{"compound": "Mn5Nb4Zr", "space_group": "P4/mmm", "system": "(110)-oriented surface, 6.5 Å slab", "method": "DFT (PBEsol)", "surface energy γ [J/m²]": 2.71}
{"compound": "CuMoO4", "space_group": "Cmcm", "system": "(110)-oriented surface, 9.6 Å slab", "method": "HSE03", "remark": "doubtful: it includes the strain energy of another functional's geometry", "surface energy γ [J/m²]": 2.53}
{"compound": "AgAu2Ga2Sc", "space_group": "P-3m1", "system": "(11-20)-oriented surface, 8.9 Å slab", "method": "SOGGA", "remark": "doubtful: it includes the strain energy of another functional's geometry", "surface energy γ [J/m²]": 1.29}
{"compound": "MgO3Sn", "space_group": "R3c", "system": "(10-14)-oriented surface", "method": "DFT (r2SCAN)", "remark": "may be polar", "surface energy γ [J/m²]": 2.00}